1. Sr2TiO(PO4)2 [Cc], interstitial O: r2SCAN with HSE06 band edges unpaired electrons (charge +2) 0.00, unpaired electrons (charge +1) 1, unpaired electrons (charge 0) 0.00, unpaired electrons (charge -2) 0.00
2. Hf7ZrO16 [P1], interstitial O: r2SCAN with HSE06 band edges (remark: further charges may be stable) unpaired electrons (charge +1) 1, unpaired electrons (charge 0) 0.00, unpaired electrons (charge -2) 0.00
3. wurtzite AlN [P63mc], Mg on Al's site: r2SCAN with HSE06 band edges (remark: further charges may be stable) unpaired electrons (charge 0) 1, unpaired electrons (charge -1) 0.00
4. KLaS2 [R-3m], P on S's site: r2SCAN+rVV10 with HSE06 band edges unpaired electrons (charge +3) 0.00, unpaired electrons (charge 0) 1, unpaired electrons (charge -1) 0.00
5. CuMgVO4 [Cmcm], zinc dopant on a copper site (Zn_{Cu}): r2SCAN with HSE06 band edges (remark: further charges may be stable) unpaired electrons (charge +1) 0.00, unpaired electrons (charge 0) 1
6. chalcopyrite BeSnAs2 [I-42d], tin interstitial (Sn_{i}): r2SCAN with HSE06 band edges (remark: further charges may be stable) unpaired electrons (charge +3) 1, unpaired electrons (charge +2) 0.00, unpaired electrons (charge 0) 0.00
7. Hf2(CN2)N2 [P-3m1], nitrogen interstitial (N_{i}): r2SCAN with HSE06 band edges (remark: further charges may be stable) unpaired electrons (charge +3) 0.00, unpaired electrons (charge +2) 1, unpaired electrons (charge +1) 0.00, unpaired electrons (charge -1) 0.00, unpaired electrons (charge -2) 1, unpaired electrons (charge -3) 0.00
8. Ca5Al2P6 [Pbam], selenium dopant on a phosphorus site (Se_{P}), Wyckoff position 4h (0.16, 0.1, 0.5): r2SCAN with HSE06 band edges unpaired electrons (charge +1) 0.00, unpaired electrons (charge 0) 1, unpaired electrons (charge -1) 0.00
9. Rb2Pt3S4 [Fmmm], nitrogen dopant on a sulfur site (N_{S}): r2SCAN+rVV10 with HSE06 band edges unpaired electrons (charge +1) 0.00, unpaired electrons (charge 0) 1, unpaired electrons (charge -1) 0.00
10. brownmillerite Sr2ScGaO5, nitrogen dopant on an oxygen site (N_{O}), crystallographic site 4b, atomic coordinates (0.25, 0.66, 0.34): r2SCAN with HSE06 band edges unpaired electrons (charge +2) 1, unpaired electrons (charge +1) 0.00, unpaired electrons (charge 0) 1, unpaired electrons (charge -1) 0.00
11. NaBa3TaO6 [R-3c], barium vacancy (V_{Ba}): r2SCAN with HSE06 band edges unpaired electrons (charge +1) 1, unpaired electrons (charge 0) 0.00, unpaired electrons (charge -1) 1, unpaired electrons (charge -2) 0.00
12. NaRhZrO4 [Imma], rhodium vacancy (V_{Rh}): r2SCAN with HSE06 band edges (remark: further charges may be stable) unpaired electrons (charge -2) 1, unpaired electrons (charge -3) 0.00
13. Cd4Te3S [Pmn2_1], cadmium vacancy (V_{Cd}), crystallographic site 4b, atomic coordinates (0.23, 0.68, 0.0): r2SCAN+rVV10 with HSE06 band edges (remark: further charges may be stable) unpaired electrons (charge +2) 0.00, unpaired electrons (charge -1) 1, unpaired electrons (charge -2) 0.00
14. Ti2Ni2AlBi [I-42d], Ni vacancy: r2SCAN with HSE06 band edges unpaired electrons (charge +1) 1, unpaired electrons (charge 0) 0.00
15. Ag2VO2(AsO4) [P-1], interstitial O: r2SCAN with HSE06 band edges unpaired electrons (charge +1) 1, unpaired electrons (charge 0) 0.00, unpaired electrons (charge -1) 1, unpaired electrons (charge -2) 0.00
16. cubic perovskite CsCaF3, cesium vacancy (V_{Cs}): r2SCAN with HSE06 band edges (remark: further charges may be stable) unpaired electrons (charge 0) 1, unpaired electrons (charge -1) 0.00